Calculated properties

## Ba2AuGa2 in C2/c, no. 15
r²SCAN results
unscreened Drude plasma frequency ħω_p: 2.37 eV
unscreened plasma energy (minimum over polarisation directions): 1.96 eV
first (lowest) plasmon energy: 9.55 eV
plasmonic quality factor −ε_1/ε_2 at 633 nm: 0.00
absorptance averaged over the solar spectrum in the opaque limit: 48 %
visible light transmittance of a 10 nm film: 30 %

## Li2PuF8 in C2/m, no. 12
r2SCAN shifted to the HSE06 gap results
calculated absorption edge offset above E_g: 0.30 eV
photon energy at which the direct absorption coefficient reaches 10 μm⁻¹: 3.70 eV
linear absorption coefficient (direct transitions, 589 nm): 0.00 per μm
maximum theoretical PV efficiency for a 0.5-micrometer-thick absorber (direct absorption only): 3.2 %

## half-Heusler ScNiBi, N(Bi), in the growth that favours it most
r2SCAN with HSE06 band edges results
remark: further charges may be stable
formation energy in the -3 charge state with the Fermi level at the valence band maximum: 5.28 eV

## LiCdAs in P4/nmm, no. 129
HSE06 results
calculated minimum direct band gap: 0.63 eV

## BaPtO3 in Cmcm, no. 63, on the lattice of SrPtO3
PBEsol results
calculated direct gap E_g,dir: 0.662 eV

## Ti2MnCo5B2 in P4/mbm, no. 127
r²SCAN results
magnetic moment at the Ti site: -0.26 μ_B
magnetic moment at the Mn site: 3.32 μ_B

## Zn2WO5 in P2_12_12_1, no. 19, no spin
r²SCAN results
average volume per atom: 13.7 Å³/atom

## Zr2IrZn in Amm2
r²SCAN results
second-order elastic constant C44: 30.7 GPa
second-order elastic constant C55: 82.4 GPa
second-order elastic constant C66: 94.1 GPa

## PtSbS in P213
r²SCAN results
wavelength of the reflectance dip: 650 nm
reflectance at the local minimum of the reflection spectrum: 33 %

## W3MoSe2S6 in P-6m2
r2SCAN+rVV10 results
modulus of elasticity in shear: 41.1 GPa
modulus of elasticity in tension: 99.7 GPa
Poisson's ratio ν: 0.21
crystal density: 7.38 g/cm3
incompressibility K: 40.5 GPa
universal anisotropic index: 5.7

## Na2PtSe2 in Cmc2_1, no. 36, H(i), in the growth that favours it most
r2SCAN with HSE06 band edges results
formation energy in the +1 charge state with the Fermi level at the valence band maximum: 0.84 eV
formation energy in the 0 charge state with the Fermi level at the valence band maximum: 1.97 eV
formation energy in the -1 charge state with the Fermi level at the valence band maximum: 2.61 eV

## CaBiCuS3 in P2_1/m, no. 11, (001) surface, outermost layer S, subsurface S and Bi, from the bulk band edges
r²SCAN results
conduction band minimum below the vacuum level: 3.49 eV